First-principles data

PBEsol+DMFT gives B2 ZrRu in No. 221 a Sommerfeld coefficient of 1.318 mJ/(mol K²).

PBEsol+DMFT predicts that Fe6YSi6 in No. 191 has a Sommerfeld coefficient of 171.0 mJ/(mol K²).

PBEsol+DMFT gives NiCo2NbSi5 in No. 156 a Sommerfeld coefficient of 5.166 mJ/(mol K²).

PBEsol+DMFT gives Cr5Ge3C in No. 193 (-2.4% uniaxial strain along [0001]) a Sommerfeld coefficient of 43.353 mJ/(mol K²).

PBEsol+DMFT predicts that WV2TiN2(010) surface in No. 44 (4.2 Å film) has a Sommerfeld coefficient of 10.374 mJ/(mol K²).

PBEsol+DMFT gives PdNi2Ga in P4/mmm a Sommerfeld coefficient of 25.736 mJ/(mol K²).

PBEsol+DMFT gives Cu3Rh(100) surface in No. 139 (3.7 Å film) a Sommerfeld coefficient of 7.660 mJ/(mol K²).

PBEsol+DMFT predicts that AuFeY2 in No. 123 has a Sommerfeld coefficient of 13.496 mJ/(mol K²).

PBEsol+DMFT gives Pt3Ni4 in No. 44 a Sommerfeld coefficient of 61.530 mJ/(mol K²).

PBEsol+DMFT predicts that AgNbHf in No. 107 has a Sommerfeld coefficient of 4.653 mJ/(mol K²).

PBEsol+DMFT predicts that the (010) surface of Ni5Al in Pmmn (11.1 Å film) has a Sommerfeld coefficient of 54.402 mJ/(mol K²).

PBEsol+DMFT predicts that Ni4HgSb in C2/m has a Sommerfeld coefficient of 15.030 mJ/(mol K²).